Within DD-RSH-CAM, the point defect Cl<sub>O</sub> in YBS<sub>3</sub>O<sub>12</sub> (C2/c, monoclinic) (8f site, fractional coordinates 0.15, 0.15, 0.32) is found to have a transition level ε(+/-) measured from the VBM of 5.55 eV and a transition level ε(+/-) measured down from the CBM of 5.05 eV.
Sr<sub>2</sub>Pt<sub>3</sub> (Cmce, orthorhombic) was studied in r2SCAN (remark: metallic, and in good metals electrons carry most of the heat), where its K/G equals 2.59, its longitudinal sound velocity equals 3.54 km/s, its shear sound velocity equals 1.79 km/s, its average speed of sound equals 2.00 km/s, its Debye temperature equals 209 K and its lower limit of lattice thermal conductivity equals 0.49 W/(m·K).
Within r²SCAN+U, WO(PO<sub>4</sub>) (P2<sub>1</sub>2<sub>1</sub>2<sub>1</sub>, orthorhombic) is found to have a d ln μ/d ln V of the magnetic moment μ of 0.10 and an incompressibility K of 64.0 GPa.
Within PBEsol, Ti<sub>2</sub>TaVGe<sub>2</sub> (Immm, orthorhombic) is found to have an E<sub>form</sub> of -0.60 eV/atom.
Within r2SCAN, Hf<sub>2</sub>Ru<sub>3</sub>In (P4/mmm, tetragonal) is found to have a shear elastic modulus of 98.9 GPa, an E of 255 GPa, a Poisson's ratio of 0.29, a mass density of 12.8 g cm⁻³, an incompressibility K of 199 GPa and a universal anisotropy index A^U of 0.11.
Sc<sub>6</sub>FeSb<sub>2</sub> (P-62m, hexagonal) was studied in r2SCAN, where its PDOS(E<sub>F</sub>) of scandium 3d orbitals per eV per atom of Sc equals 0.78, its PDOS(E<sub>F</sub>) of iron 3d orbitals per eV per atom of Fe equals 0.26, its PDOS(E<sub>F</sub>) of antimony 5s orbitals per eV per atom of Sb equals 0.008 and its PDOS(E<sub>F</sub>) of antimony 5p orbitals per eV per atom of Sb equals 0.084.
Within r²SCAN+rVV10, NbSe<sub>3</sub> (P2<sub>1</sub>/m, monoclinic) is found to have a PDOS(E<sub>F</sub>) of niobium 4d orbitals per eV per atom of Nb of 0.21 and a PDOS(E<sub>F</sub>) of selenium 4p orbitals per eV per atom of Se of 0.15.
BaSr2Mg3 (P4/mmm) was studied in r2SCAN, where its shear elastic modulus equals 11.8 GPa, its E equals 29.3 GPa, its Poisson's ratio equals 0.24, its mass density equals 2.77 g cm⁻³, its incompressibility K equals 19.2 GPa and its universal anisotropy index A^U equals 2.0.